DFT results

- monoclinic Mg2IrTcO6 (space group Pc), double counting: following, bands: r2scan, kelvin: 600: r2SCAN+DMFT at 600 K (remark: with mostly assumed scattering) thermoelectric power factor S²σ of the paramagnetic phase at 600 K from DMFT 2.2 μW/(cm K²), electronic contribution to the thermal conductivity of the paramagnetic phase at 600 K (DMFT) 4.1 W m⁻¹ K⁻¹